Calculated properties

Crystal & Symmetry & System & Method & Entropy at 298.15 K [J/(mol K)] & measured \\
\hline
LuRhH6 & R-3m & - & DFT-PBEsol & 117.28 & - \\
KCuTe & P6$_3$/mmc & - & DFT-PBEsol & 129.30 & - \\
K$_4$CdAs$_2$ & R-3m & - & PET-OMAD-S (machine-learned potential) & 331.03 & - \\
delta′-niobium mononitride (NbN) & P6$_3$/mmc & at 2.5 GPa & DFT-PBEsol & 30.32 & NbN (phase not stated) at ambient pressure: standard entropy = 34.5 J/(mol K) (298 K) \\
calcium sulphate (CaSO4) & I4$_1$/amd & - & PET-OMAD-S (machine-learned potential) & 103.62 & CaSO4 (Cmcm): standard entropy = 106.7 J/(mol K) (298 K, insoluble form) \\
hcp Ir & P63/mmc & - & DFT-r2SCAN & 37.85 & Ir (fcc, Fm-3m): standard entropy = 35.48 J/(mol K) (298.15 K) \\
TiTaN$_2$ & P-3m1 & - & DFT-PBEsol & 72.60 & - \\
ordered Ge$_{0.25}$Si$_{0.75}$ & P-6m2 & - & DFT-r2SCAN & 21.70 & - \\
CoBi & P6$_3$/mmc & - & DFT-PBEsol & 78.18 & - \\
CuPd & P-6m2 & - & PET-OMAD-S (machine-learned potential) & 69.32 & - \\
MgBe$_2$P$_2$ & P-3m1 & - & PET-OMAD-S (machine-learned potential) & 91.95 & - \\
K$_4$CdBi$_2$ & R-3m & - & DFT-PBEsol & 372.96 & - \\
K$_4$CdP$_2$ & R-3m & - & DFT-PBEsol & 298.06 & - \\
TiRuNiAl & P4mm & - & PET-OMAD-S (machine-learned potential) & 105.36 & - \\
TaW$_2$N$_3$ & R32 & - & PET-OMAD-S (machine-learned potential) & 126.54 & - \\
ScInTe2 & R-3m & - & PET-OMAD-S (machine-learned potential) & 182.56 & - \\